Simulation summary

the study of adsorption in HSE06+D4 (starting from r2SCAN's structures) gives a NiCu$_{2}$O$_{3}$(001) slab (Pmmn) (slab: large) a hydrogen adsorption energy E$_{ads}$ at the HSE06-D4 level of -0.018 eV.